First-principles data

crystal & symmetry & system & functional & result \\
\hline
Ag1 F4 Y1 & P4/mmm, No. 123 & electrons & HSE06 with spin–orbit coupling & highest power factor normalised by the relaxation time at room temperature 3.2 ×10¹⁰ W/(m K² s); highest power factor normalised by the relaxation time at 600 K 8.8 ×10¹⁰ W/(m K² s); highest power factor normalised by the relaxation time at 900 K 16 ×10¹⁰ W/(m K² s) \\
Ca2 Na3 O6 Ta1 & Fddd, No. 70 & holes & r²SCAN with spin–orbit coupling & highest power factor normalised by the relaxation time at room temperature 14 ×10¹⁰ W/(m K² s); highest power factor normalised by the relaxation time at 600 K 17 ×10¹⁰ W/(m K² s) \\
Ag1 In2 P1 Se2 & I-4m2, No. 119 & electrons & HSE06 with spin–orbit coupling & highest power factor normalised by the relaxation time at room temperature 1.2 ×10¹⁰ W/(m K² s); highest power factor normalised by the relaxation time at 600 K 3.2 ×10¹⁰ W/(m K² s); highest power factor normalised by the relaxation time at 900 K 5.8 ×10¹⁰ W/(m K² s) \\
Mg4 Se1 Te3 & R3m, No. 160 & holes & r²SCAN with spin–orbit coupling & highest power factor normalised by the relaxation time at room temperature with a Seebeck coefficient of magnitude no less than 100 microvolts per K 3.2 ×10¹⁰ W/(m K² s); highest power factor normalised by the relaxation time at 600 K with a Seebeck coefficient of magnitude no less than 100 microvolts per K 14 ×10¹⁰ W/(m K² s) \\
silver phosphate & Pmn2$_1$, No. 31 & holes & HSE06 with spin–orbit coupling & highest power factor normalised by the relaxation time at room temperature 15 ×10¹⁰ W/(m K² s); highest power factor normalised by the relaxation time at 600 K 25 ×10¹⁰ W/(m K² s); highest power factor normalised by the relaxation time at 900 K 29 ×10¹⁰ W/(m K² s) \\
YBi(PO4)2 & I-4m2 & holes & r²SCAN with spin–orbit coupling & highest power factor normalised by the relaxation time at room temperature 16 ×10¹⁰ W/(m K² s); highest power factor normalised by the relaxation time at 600 K 32 ×10¹⁰ W/(m K² s); highest power factor normalised by the relaxation time at 900 K 43 ×10¹⁰ W/(m K² s) \\
TlBa2(OH)7 & C2/c & electrons & r²SCAN with spin–orbit coupling & highest power factor normalised by the relaxation time at room temperature 2.9 ×10¹⁰ W/(m K² s); highest power factor normalised by the relaxation time at 600 K 8.1 ×10¹⁰ W/(m K² s); highest power factor normalised by the relaxation time at 900 K 14 ×10¹⁰ W/(m K² s) \\
fluornatrocoulsellite (Na$_3$CaMg$_3$AlF$_{14}$) & - & electrons & r²SCAN with spin–orbit coupling & highest power factor normalised by the relaxation time at room temperature 3.2 ×10¹⁰ W/(m K² s); highest power factor normalised by the relaxation time at 600 K 8.7 ×10¹⁰ W/(m K² s); highest power factor normalised by the relaxation time at 900 K 15 ×10¹⁰ W/(m K² s) \\
As1 Te1 Ti1 & Immm, No. 71 & electrons & HSE06 with spin–orbit coupling & highest power factor normalised by the relaxation time at room temperature 7.4 ×10¹⁰ W/(m K² s); highest power factor normalised by the relaxation time at 600 K 24 ×10¹⁰ W/(m K² s); highest power factor normalised by the relaxation time at 900 K 40 ×10¹⁰ W/(m K² s) \\
orthorhombic perovskite barium titanate & - & electrons & r²SCAN with spin–orbit coupling & highest power factor normalised by the relaxation time at room temperature with a Seebeck coefficient of magnitude no less than 100 microvolts per K 16 ×10¹⁰ W/(m K² s) \\
spinel cadmium thioaluminate & Fd-3m, No. 227 & electrons & r²SCAN with spin–orbit coupling & highest power factor normalised by the relaxation time at room temperature 8.8 ×10¹⁰ W/(m K² s); highest power factor normalised by the relaxation time at 600 K 29 ×10¹⁰ W/(m K² s); highest power factor normalised by the relaxation time at 900 K 55 ×10¹⁰ W/(m K² s) \\
B6 O12 Te1 Zn4 & I-43m, No. 217 & electrons & HSE06 with spin–orbit coupling & highest power factor normalised by the relaxation time at room temperature 2.7 ×10¹⁰ W/(m K² s); highest power factor normalised by the relaxation time at 600 K 7.3 ×10¹⁰ W/(m K² s); highest power factor normalised by the relaxation time at 900 K 13 ×10¹⁰ W/(m K² s) \\